With PET-OMAD-S (machine-learned potential), we obtain for TaVN₂ (P3m1) a volume of the conventional unit cell (Z = 1) of 46.37 Å³ and a volume per atom of 11.59 Å³.
Calculations on HfTaSe₄ (P2/m) with PBE+D3(BJ) yield a volume of the conventional unit cell (Z = 1) of 134.3 Å³.
Calculations on HfZrCuZn (P4mm) with r2SCAN+SOC yield a volume of the conventional unit cell (4 atoms) of 69.97 Å³.
Calculations on CeAg₂S₃ (Cmmm) with DFT (r2SCAN) yield a volume of the conventional unit cell of 276.0 Å³ and a number of atoms in the cell of 12.